r²SCAN+rVV10 with HSE06 band edges predicts that Mg on Sn's site in alpha-SnS (Pnma) (in the growth that favours it most) has a formation energy with Fermi level at valence band top (charge 0) of 1.11 eV, a formation energy with Fermi level at valence band top (charge -1) of 2.43 eV and a formation energy with Fermi level at valence band top (charge -2) of 3.89 eV.
r²SCAN+rVV10 with HSE06 band edges gives a lead vacancy defect in beta-PbO a unpaired electrons (charge +3) of 1, a unpaired electrons (charge +2) of 0.00 and a unpaired electrons (charge -2) of 0.00.
r²SCAN shifted to the HSE06 gap gives NaGa(TeO3)2 (Pbca) a refractive index at 589 nm (along a) of 2.13, a refractive index at 589 nm (along b) of 2.01 and a refractive index at 589 nm (along c) of 2.09.
r²SCAN+U gives Co2AlO4 (Imma) a mean on site force constant (Co) of 360 N/m, a mean on site force constant (Al) of 321 N/m and a mean on site force constant (O) of 278 N/m.